Crystal	Symmetry	Case	Functional	Remark	Result
Fe7Be6Al	P4/mmm	spin-unpolarized	DFT-r2SCAN	-	E_f 0.2 eV atom⁻¹
AgC3O5N5	P21/c	-	DFT-r2SCAN	-	bandgap pressure coefficient α_P -70.8 meV/GPa; computed volumetric deformation potential of the energy gap 0.59 eV; computed direct-gap volume deformation potential a_V 0.57 eV; incompressibility K 8.3 GPa
gamma-Si3N4	-	vacancy on the N sublattice, growth conditions giving the lowest defect formation energy	r2SCAN with HSE06 band edges	-	midgap formation energy 2.10 eV
Pd2Cu3Au	Cmmm	-	DFT-r2SCAN	-	shear modulus 47.2 GPa; elastic modulus 129 GPa; Poisson's coefficient ν 0.37; theoretical density 12.2 g/cm3; incompressibility K 168 GPa; elastic anisotropy (universal index) 5.1
Nb2Cr2C3	C2/m	-	DFT-r2SCAN	-	bulk modulus K 229 GPa
MoHfTaC3	Imm2	-	DFT-PBEsol	-	bulk modulus K 315 GPa
ScCu2Ga in contact with CdSe(0001)	-	-	DFT-r2SCAN	-	γ_int -1.01 J/m2
1L HfSe2/Pd(111) interface	-	-	r2SCAN+rVV10	-	unrelaxed work of adhesion 1.16 J/m2; interfacial separation d_int 2.33 angstrom; contact work function 5.33 eV; vacuum level (VL) shift due to the added sheet -0.292 eV
Ta2MoSi6	C222	-	r2SCAN+rVV10	-	E_f -0.5 eV atom⁻¹
Y(OH)Se	P21/m	-	DFT-r2SCAN	-	EFG V_zz (Y) 4.78 ×10²¹ V/m²; electric field gradient asymmetry η at the yttrium nucleus 0.21; EFG V_zz (O) 11.0 ×10²¹ V/m²; electric field gradient asymmetry η at the oxygen nucleus 0.03; absolute value of the nuclear quadrupole coupling constant of oxygen 6.79 MHz; maximum oxygen nuclear quadrupole resonance (NQR) frequency 2.04 MHz
La3RuSb	Pm-3m	-	MACE-MPA-0 (machine-learned potential)	-	lowest ω_opt(Γ) (< 0 if imaginary) 15.15 cm^-1
MgSnSe3	R-3	-	DFT-PBEsol	-	V/N 24 A^3/atom
HfZrO4	Pc	vacancy on the Hf sublattice adjacent to Hf-site Si, ordered arrangement of the alloy atoms	DFT-r2SCAN	Si_Hf–v_Hf(+1) can rearrange into a lower defect; the host may rearrange around Si_Hf–v_Hf(+1); a lower state of Si_Hf–v_Hf(+1) may be missing; the host may rearrange around Si_Hf–v_Hf(0)	(+1/0) level relative to the valence band maximum 0.43 eV
Ba2InSbSe5	Cmc21	positive charge carriers (holes)	HSE06+SOC	-	300 K Seebeck coefficient when doped to 1e+18 carriers per cubic centimeter 515 μV/K; 300 K Seebeck coefficient when doped to 1e+19 carriers per cubic centimeter 321 μV/K; 300 K Seebeck coefficient when doped to 1e+20 carriers per cubic centimeter 148 μV/K; 300 K Seebeck coefficient when doped to 1e+21 carriers per cubic centimeter 24 μV/K
Ta2RuRh	C2/m	-	DFT-r2SCAN	-	⟨V_Bader⟩(Ta) 13.9 Å3; ⟨V_Bader⟩(Ru) 18.1 Å3; ⟨V_Bader⟩(Rh) 17.4 Å3
BaLiAgGa	P21/m	2 + 2 superlattice	WC	doubtful: it includes the strain energy of another functional's geometry	E_f -0.3 eV atom⁻¹
TaFeSi	Cmcm	-	DFT-r2SCAN	-	E_f -0.5 eV atom⁻¹
CsZnAuSe2	Cmme	-	DFT-r2SCAN	-	shear modulus 10 GPa; elastic modulus 27 GPa
Sr4Ir4AlGaSi2	I4mm	-	TPSS	doubtful: it includes the strain energy of another functional's geometry	E_f -0.6 eV atom⁻¹
Zr2Pt2GaBi	I-42d	-	DFT-r2SCAN	-	highest lattice vibrational frequency 232 cm^-1; highest zone-center longitudinal optical phonon frequency 232 cm^-1; average phonon frequency 143 cm^-1; θ_D (from mean phonon frequency) 275 K; width of the largest phonon bandgap 0 cm^-1; zero-point vibrational energy 26.7 meV atom⁻¹
AgPd5Al9	R3	-	EAM (force field)	-	V/N 18 A^3/atom
Cs2AcYS4	P2/m	As substituting for S (next to 2 Ac and 1 Y), 1 in 16	DFT-HSE06	doubtful: it includes the strain energy of another functional's geometry	energy of substitution 3.2 eV
NaTl2NbSe4	I-4	-	r2SCAN+rVV10	-	m* of holes parallel to the (001) plane 2.6 mₑ; c-axis hole mass m_h,c 4.1 mₑ
Rb3AcU2Se6	C2/m	-	r2SCAN+rVV10	-	V/N 34 A^3/atom